Computed values

r²SCAN+rVV10 predicts that In2SiTe5 (space group P21/c, No. 14) has a cell volume V (32 atoms) of 1119 Å³ and a volume per atom of 34.97 Å³.